DFT results

According to r²SCAN, LaIrSn2 in Immm has a single-crystal elastic constant C44 of 47.3 GPa, a single-crystal elastic constant C55 of 17.9 GPa and a single-crystal elastic constant C66 of 41.8 GPa.